Compound & Symmetry & Method & Result \\
\hline
Bi25FeO39 & P1 & r2SCAN+U & DOS effective mass m_d* of the conduction band 0.91 m_e; effective conduction band density of states (300 K) 2.2e+19 cm^-3; spacing of the two lowest conduction bands in the spin channel of the CBM 0.01 eV; absolute energy difference between the majority- and minority-spin conduction band edges 0.05 eV; valence-band hole effective mass 3.5 m_e; DOS effective mass m*_DOS (holes) 2.2 m_e \\
Li2PaSnCl8 & P-1 & r2SCAN+rVV10 & DOS effective mass m_d* of the conduction band 11 m_e; effective conduction band density of states (300 K) 8.7e+20 cm^-3; spacing of the two lowest conduction bands in the spin channel of the CBM 0.07 eV; absolute energy difference between the majority- and minority-spin conduction band edges 0.31 eV; DOS effective mass m*_DOS (holes) 20 m_e; effective valence band density of states (300 K) 2.3e+21 cm^-3 \\
CaY2Si3O10 & P-1 & r2SCAN & DOS effective mass m_d* of the conduction band 0.53 m_e; effective conduction band density of states (300 K) 9.8e+18 cm^-3; energy separation to the next conduction band 0.40 eV; valence-band hole effective mass 7.7 m_e; DOS effective mass m*_DOS (holes) 11 m_e; effective valence band density of states (300 K) 9.5e+20 cm^-3 \\
Cs2PbMgI6 & Fm-3m & r2SCAN+rVV10 & DOS effective mass m_d* of the conduction band 0.71 m_e; effective conduction band density of states (300 K) 1.5e+19 cm^-3; energy separation to the next conduction band 1.80 eV; valence-band hole effective mass 1.3 m_e; DOS effective mass m*_DOS (holes) 5.2 m_e; effective valence band density of states (300 K) 3e+20 cm^-3 \\
KAu(IO3)4 & P1 & r2SCAN & DOS effective mass m_d* of the conduction band 9.7 m_e; effective conduction band density of states (300 K) 7.6e+20 cm^-3; energy separation to the next conduction band 1.20 eV; valence-band hole effective mass 7.0 m_e; DOS effective mass m*_DOS (holes) 9.2 m_e; effective valence band density of states (300 K) 7e+20 cm^-3 \\
Eu2OsH6 & Fm-3m & r2SCAN & DOS effective mass m_d* of the conduction band 1.7 m_e; effective conduction band density of states (300 K) 5.6e+19 cm^-3; spacing of the two lowest conduction bands in the spin channel of the CBM 0.15 eV; absolute energy difference between the majority- and minority-spin conduction band edges 0.13 eV; DOS effective mass m*_DOS (holes) 37 m_e; effective valence band density of states (300 K) 5.7e+21 cm^-3 \\
NaYSiO4 & Pnma & r2SCAN & DOS effective mass m_d* of the conduction band 0.54 m_e; effective conduction band density of states (300 K) 9.8e+18 cm^-3; energy separation to the next conduction band 0.85 eV; valence-band hole effective mass 3.3 m_e; DOS effective mass m*_DOS (holes) 6.7 m_e; effective valence band density of states (300 K) 4.4e+20 cm^-3 \\
CsTl2AgCl4 & Cmcm & r2SCAN+rVV10 & DOS effective mass m_d* of the conduction band 1.5 m_e; effective conduction band density of states (300 K) 4.6e+19 cm^-3; energy separation to the next conduction band 0.41 eV; valence-band hole effective mass 1.3 m_e; DOS effective mass m*_DOS (holes) 1.8 m_e; effective valence band density of states (300 K) 6e+19 cm^-3 \\
Ag5IO6 & R-3c & r2SCAN & DOS effective mass m_d* of the conduction band 0.54 m_e; effective conduction band density of states (300 K) 9.9e+18 cm^-3; energy separation to the next conduction band 1.23 eV; valence-band hole effective mass 2.8 m_e; DOS effective mass m*_DOS (holes) 11 m_e; effective valence band density of states (300 K) 9.4e+20 cm^-3 \\
TlPaSiO5 & C2/c & r2SCAN & DOS effective mass m_d* of the conduction band 29 m_e; effective conduction band density of states (300 K) 4e+21 cm^-3; energy separation to the next conduction band 0.00 eV; valence-band hole effective mass 1.8 m_e; DOS effective mass m*_DOS (holes) 1.9 m_e; effective valence band density of states (300 K) 6.4e+19 cm^-3 \\
Li3DyBi2S6 & C2/m & r2SCAN & DOS effective mass m_d* of the conduction band 1.0 m_e; effective conduction band density of states (300 K) 2.5e+19 cm^-3; energy separation to the next conduction band 0.65 eV; valence-band hole effective mass 0.48 m_e; DOS effective mass m*_DOS (holes) 0.66 m_e; effective valence band density of states (300 K) 1.4e+19 cm^-3 \\
CaBr2·6H2O & P321 & r2SCAN+rVV10 & DOS effective mass m_d* of the conduction band 0.42 m_e; effective conduction band density of states (300 K) 6.8e+18 cm^-3; energy separation to the next conduction band 2.03 eV; valence-band hole effective mass 1.6 m_e; DOS effective mass m*_DOS (holes) 5.8 m_e; effective valence band density of states (300 K) 3.5e+20 cm^-3 \\